{"formula": "B2BeRe2", "sg": "P4/mbm", "xc": "r²SCAN", "unit cell volume (10 atoms) [Å³]": 95.40}
{"formula": "K2S5V2", "sg": "C2/c", "xc": "r2SCAN+rVV10", "unit cell volume [Å³]": 812.9, "number of formula units Z": 4}
{"formula": "InPdPr", "sg": "P-62m", "xc": "r²SCAN", "unit cell volume (9 atoms) [Å³]": 211.9, "volume per atom [Å³]": 23.54}
{"formula": "N4Si3", "sg": "R-3", "xc": "r²SCAN", "unit cell volume (hexagonal axes) [Å³]": 867.7, "number of formula units Z": 12}
{"formula": "BiO4Sc", "sg": "P2/c", "xc": "HSE06", "unit cell volume (12 atoms) [Å³]": 149.9}
{"formula": "Ta4N3", "sg": "I4/mmm", "xc": "r2SCAN+D3(BJ)-ATM+SOC", "unit cell volume [Å³]": 163.5, "number of atoms in the cell": 14}
{"formula": "Hg3ZnSe4", "sg": "Amm2", "xc": "PET-MAD-S 1.6 (machine-learned potential)", "unit cell volume [Å³]": 445.7, "number of atoms in the cell": 16, "volume per atom [Å³]": 27.86}
{"formula": "F8H2NaPd", "sg": "P-1", "xc": "r2SCAN+rVV10", "unit cell volume [Å³]": 140.8, "number of atoms in the cell": 12}
{"formula": "GeSi3Sn2", "sg": "I-4m2", "xc": "PBEsol", "unit cell volume (12 atoms) [Å³]": 299.7}
{"formula": "C4MoV3", "sg": "P4/mmm", "xc": "PBEsol", "unit cell volume [Å³]": 73.08, "number of formula units Z": 1}
{"formula": "TeZr7", "sg": "Fm-3m", "xc": "r²SCAN", "unit cell volume [Å³]": 722.6, "number of formula units Z": 4}
{"formula": "CdRu2Y3", "sg": "P4/mmm", "xc": "r²SCAN", "unit cell volume [Å³]": 130.5, "number of formula units Z": 1, "volume per atom [Å³]": 21.75}
{"formula": "Br2Lu", "sg": "P-3m1", "xc": "r2SCAN+rVV10", "unit cell volume (3 atoms) [Å³]": 80.91, "volume per atom [Å³]": 26.97}
{"formula": "Al2GaInSe6", "sg": "R3", "xc": "PET-OMat-S (machine-learned potential)", "unit cell volume (hexagonal axes) [Å³]": 679.9, "number of formula units Z": 3}
{"formula": "LiO", "sg": "P-6m2", "xc": "r²SCAN", "unit cell volume [Å³]": 32.69, "number of atoms in the cell": 4}
{"formula": "hexagonal SZn", "xc": "HSE06+D3", "unit cell volume (Z = 2) [Å³]": 77.00}
{"formula": "BSV2", "sg": "P63/mmc", "xc": "PBE", "unit cell volume (8 atoms) [Å³]": 92.88}
{"formula": "As5Ga3In2", "sg": "R3m", "xc": "PBEsol", "unit cell volume (hexagonal axes) [Å³]": 747.1, "number of formula units Z": 3, "volume per atom [Å³]": 24.90}
{"formula": "Tb(CH3ON)2(HCO2)3", "sg": "C2", "xc": "r²SCAN", "unit cell volume (Z = 2) [Å³]": 496.5}
{"formula": "Al3As2P", "sg": "I-4m2", "xc": "PBEsol", "unit cell volume (12 atoms) [Å³]": 264.5}
{"formula": "SrPdO3", "sg": "P63mc", "xc": "PBEsol", "unit cell volume (10 atoms) [Å³]": 137.2, "volume per atom [Å³]": 13.72}
{"formula": "Pb2SnS3", "sg": "P-3m1", "xc": "PET-OMAD-S (machine-learned potential)", "unit cell volume (Z = 1) [Å³]": 150.0}
{"formula": "ordered Ti0.75Zr0.25", "sg": "P-6m2", "xc": "PBEsol", "unit cell volume [Å³]": 72.63, "number of atoms in the cell": 4}
{"formula": "Ga3RuY10", "sg": "P63/mmc", "xc": "r²SCAN", "unit cell volume (Z = 2) [Å³]": 756.0}